Q: What does r²SCAN shifted to the HSE06 gap give for Fr2RaNb2O7 (space group C2/m)?
A: The refractive index nearly perpendicular to (100) at a wavelength of 589 nm is 2.04, the refractive index along the b axis at 589 nm is 2.11 and the index of refraction at 589 nm for light polarized 9° from the c-axis is 2.17.

Q: What does r²SCAN shifted to the HSE06 gap give for AmK4O4 (space group C2/m)?
A: The refractive index along the b axis at 589 nm is 1.80, the 589 nm refractive index along an indicatrix axis inclined at 20° to a is 1.91 and the index of refraction at 589 nm for light polarized 51° from the c-axis is 1.96.

Q: What does r²SCAN+U+rVV10 shifted to the HSE06 gap give for BiCl6CrCs (space group C2)?
A: The index of refraction at 589 nm for light polarized 21° from the c-axis is 1.74, the refractive index along the b axis at 589 nm is 1.78 and the 589 nm refractive index along an indicatrix axis inclined at 23° to a is 1.79.

Q: What does r²SCAN+rVV10 shifted to the HSE06 gap give for CsSrVS4 (space group P21/m)?
A: The index of refraction at 589 nm for light polarized 38° from the c-axis is 2.41, the refractive index along the b axis at 589 nm is 2.55 and the 589 nm refractive index along an indicatrix axis inclined at 18° to a is 2.56.

Q: What does r²SCAN+rVV10 shifted to the HSE06 gap give for FrNaRbSb (space group P-3m1)?
A: The refractive index for 589 nm light polarised normal to the c axis is 2.61 and the real part of the refractive index for E ∥ c at 589 nm is 2.92.

Q: What does r²SCAN+rVV10 shifted to the HSE06 gap give for Cd2Zn2TeSe3 (space group C2)?
A: The 589 nm refractive index along an indicatrix axis inclined at 12° to a is 2.82, the refractive index along the b axis at 589 nm is 2.83 and the index of refraction at 589 nm for light polarized 15° from the c-axis is 2.84.

Task: estimate the r²SCAN+U shifted to the HSE06 gap result for FeLaNaO6W (space group P2_1).
Answer: real part of the refractive index for E ∥ c at 589 nm 2.20, real part of the refractive index for E ∥ a at 589 nm 2.38 and refractive index along the b axis at 589 nm 2.39

Q: What does r²SCAN+rVV10 shifted to the HSE06 gap give for BiOF (space group Pnma)?
A: The real part of the refractive index for E ∥ a at 589 nm is 2.20, the refractive index along the b axis at 589 nm is 2.28 and the real part of the refractive index for E ∥ c at 589 nm is 2.18.
Experimentally, BiOF (zavaritskite, P4/nmm) has a refractive index of 2.213 (at 589 nm, in the basal plane) and a refractive index of 2.213 (at 589 nm).

Task: estimate the r²SCAN shifted to the HSE06 gap result for Ba2Mn2S5 (space group C2/m).
Answer: refractive index along the b axis at 589 nm 2.52, index of refraction at 589 nm for light polarized 14° from the c-axis 2.66 and 589 nm refractive index along an indicatrix axis inclined at 10° to a 2.78

Task: estimate the r²SCAN shifted to the HSE06 gap result for Re4Si7 (space group Cm).
Answer: 589 nm refractive index along an indicatrix axis inclined at 20° to a 4.18, refractive index along the b axis at 589 nm 4.26 and index of refraction at 589 nm for light polarized 23° from the c-axis 5.62

Q: What does r²SCAN shifted to the HSE06 gap give for CsO6PuTe (space group Imma)?
A: The real part of the refractive index for E ∥ a at 589 nm is 2.02, the refractive index along the b axis at 589 nm is 2.35 and the real part of the refractive index for E ∥ c at 589 nm is 2.10.

Task: estimate the r²SCAN+U shifted to the HSE06 gap result for MgFe3(PO4)3 (space group P1).
Answer: refractive index at 589 nm for light polarized at 36° to b 1.67, index of refraction at 589 nm for light polarized 15° from the c-axis 1.70 and 589 nm refractive index along an indicatrix axis inclined at 14° to a 1.78

Q: What does r²SCAN+U shifted to the HSE06 gap give for BeF4V (space group Cmcm)?
A: The real part of the refractive index for E ∥ a at 589 nm is 1.45, the refractive index along the b axis at 589 nm is 1.46 and the real part of the refractive index for E ∥ c at 589 nm is 1.47.

Q: What does r²SCAN shifted to the HSE06 gap give for C2S2ScY3 (space group P3m1)?
A: The refractive index for 589 nm light polarised normal to the c axis is 3.23 and the real part of the refractive index for E ∥ c at 589 nm is 3.58.

Task: estimate the r²SCAN+rVV10 shifted to the HSE06 gap result for CuLaS2SeSr (space group Cmcm).
Answer: real part of the refractive index for E ∥ a at 589 nm 2.63, refractive index along the b axis at 589 nm 2.52 and real part of the refractive index for E ∥ c at 589 nm 2.64

Task: estimate the r²SCAN shifted to the HSE06 gap with spin–orbit coupling result for Fr3KPo2 (space group P-4m2).
Answer: refractive index for 589 nm light polarised normal to the c axis 2.38 and real part of the refractive index for E ∥ c at 589 nm 2.39

Q: What does r²SCAN+rVV10 shifted to the HSE06 gap give for F6Hg3SnTe2 (space group P-3m1)?
A: The refractive index for 589 nm light polarised normal to the c axis is 2.53 and the real part of the refractive index for E ∥ c at 589 nm is 2.41.

Q: What does r²SCAN+U shifted to the HSE06 gap give for MgVSi2O6 (space group C2/c)?
A: The refractive index at 589 nm for light polarized at 17° to b is 1.70, the 589 nm refractive index along an indicatrix axis inclined at 32° to a is 1.70 and the index of refraction at 589 nm for light polarized 49° from the c-axis is 1.74.

Q: What does r²SCAN shifted to the HSE06 gap with spin–orbit coupling give for As2Au3Na2Rb (space group R-3m)?
A: The refractive index for 589 nm light polarised normal to the c axis is 3.04 and the real part of the refractive index for E ∥ c at 589 nm is 4.37.

Q: What does r²SCAN+rVV10 shifted to the HSE06 gap give for ILaN (space group C2/m)?
A: The refractive index n for 589 nm light polarised normal to (001) is 2.53, the real part of the refractive index for E ∥ a at 589 nm is 2.79 and the refractive index along the b axis at 589 nm is 2.92.

Q: What does r²SCAN shifted to the HSE06 gap give for CuV4O11 (space group Cm)?
A: The n(589 nm) nearly ⊥ ab is 2.45, the refractive index along the b axis at 589 nm is 2.49 and the 589 nm refractive index along an indicatrix axis inclined at 3° to a is 2.61.

Q: What does r²SCAN shifted to the HSE06 gap give for Cs2CuF6Hg (space group I4/mmm)?
A: The refractive index for 589 nm light polarised normal to the c axis is 1.62 and the real part of the refractive index for E ∥ c at 589 nm is 1.66.

Q: What does r²SCAN+U shifted to the HSE06 gap give for Co2F6Na (space group C2/m)?
A: The refractive index along the b axis at 589 nm is 1.18, the index of refraction at 589 nm for light polarized 16° from the c-axis is 1.53 and the 589 nm refractive index along an indicatrix axis inclined at 16° to a is 1.61.

Task: estimate the DFT-r2SCAN result for Hf6Bi2P (space group P-62m) (remark: doubtful: two programs disagree under PBEsol).
Answer: n(589 nm) 4.146